[r²SCAN+rVV10] K2Zr(C2O4)3·2H2O in C2/c: unit-cell volume = 1371 Å³, number of atoms in the cell = 108
[optB86b-vdW] fluorite-type PtSn2 in Fm-3m: unit-cell volume = 275.2 Å³, number of formula units Z = 4
[DFT (r2SCAN)] Nb3C2P in P63/mmc: unit-cell volume = 153.1 Å³, number of formula units Z = 2, volume per atom = 12.76 Å³
[DFT (r2SCAN)] MgCoIrAl in F-43m: unit-cell volume = 215.5 Å³, number of formula units Z = 4, volume per atom = 13.47 Å³
[DFT (r2SCAN)] Ni2MnSi in I-4m2: unit-cell volume (8 atoms) = 90.56 Å³
[DFT (r2SCAN)] Sr3Pd6Ga2 in Im-3m: unit-cell volume = 920.0 Å³, number of formula units Z = 4
[hybrid DFT (HSE06)] KIrTe2 in P-3m1: unit-cell volume = 112.3 Å³, number of atoms in the cell = 4
[DFT (LDA)] TiAuAl in F-43m: unit-cell volume = 215.3 Å³, number of atoms in the cell = 12
[DFT (r2SCAN)] Ga3AlPAs3 in Pmm2: unit-cell volume = 177.2 Å³, number of formula units Z = 1
[hybrid DFT (HSE06)] BBO (BaB2O4) in R3c: unit-cell volume (hexagonal axes, 126 atoms) = 1765 Å³, volume per atom = 14.01 Å³
[DFT (r2SCAN)] NiAs-type palladium monotelluride: unit-cell volume = 86.95 Å³, number of formula units Z = 2, volume per atom = 21.74 Å³
[PBE+D3] CsRbH2 (cesium rubidium hydride) in R-3m: unit-cell volume (hexagonal axes) = 358.7 Å³, number of formula units Z = 3, volume per atom = 29.89 Å³
[DFT (r2SCAN)] TaNbPd intermetallic in I4mm: unit-cell volume (Z = 2) = 100.7 Å³
[SevenNet-l3i5 (machine-learned potential)] Mn2Ni4ZnSi (manganese nickel zinc silicide) in R-3m: unit-cell volume (hexagonal axes, 24 atoms) = 280.8 Å³
[DFT (r2SCAN)] Li2PbNb2O7 (lithium lead niobium oxide) in I4/mmm: unit-cell volume (Z = 2) = 283.2 Å³
[HSEsol] stannite copper zinc silicon sulfide in I-42m: unit-cell volume (16 atoms) = 282.9 Å³, volume per atom = 17.68 Å³
[DFT (r2SCAN)] Ba2Ag6InAl in C2/m: unit-cell volume (20 atoms) = 527.6 Å³
[DFT (r2SCAN)] Pd7Pt2Bi2 intermetallic in Imm2: unit-cell volume = 380.8 Å³, number of atoms in the cell = 22, volume per atom = 17.31 Å³
[DFT (r2SCAN)] gamma′-TaCo3: unit-cell volume = 47.40 Å³, number of formula units Z = 1
[DFT (LDA)] Pt2Zn intermetallic in Fd-3m: unit-cell volume (Z = 8) = 389.2 Å³
[DFT-PBEsol] InAlPAs in Cc: unit-cell volume = 383.0 Å³, number of atoms in the cell = 16
[DFT (r2SCAN)] Cd2C3 in C2/m: unit-cell volume (10 atoms) = 150.1 Å³, volume per atom = 15.01 Å³
[DFT (r2SCAN)] ScHf7N10 in P1: unit-cell volume = 229.3 Å³, number of formula units Z = 1, volume per atom = 12.74 Å³
[DFT (r2SCAN)] ScPdAs in Pnma: unit-cell volume = 204.9 Å³, number of formula units Z = 4
[PET-MAD-S 1.6+D3(BJ) (machine-learned potential)] 1T-hafnium disulfide in P-3m1: unit-cell volume (Z = 1) = 67.09 Å³
[PET-OMat-S (machine-learned potential)] Nb2WTa2 in Fmm2: unit-cell volume (Z = 4) = 356.0 Å³, volume per atom = 17.80 Å³
[WC] InAl3N4 (indium aluminum nitride) in Pm: unit-cell volume (8 atoms) = 93.84 Å³
[DFT-PBEsol] PbCu3O2Se2 in Fmm2: unit-cell volume = 594.0 Å³, number of atoms in the cell = 32
[DFT (r2SCAN)] cubic antiperovskite Ba3NBi: unit-cell volume = 170.3 Å³, number of atoms in the cell = 5
[DFT (r2SCAN)] Mn6Fe intermetallic in C2/m: unit-cell volume = 191.1 Å³, number of formula units Z = 2, volume per atom = 13.65 Å³
[GFN1-xTB (tight binding)] Ga5N4P in I-4m2: unit-cell volume (20 atoms) = 295.8 Å³
[DFT (LDA)] LaAg2Al3 intermetallic in P6/mmm: unit-cell volume = 113.0 Å³, number of atoms in the cell = 6, volume per atom = 18.83 Å³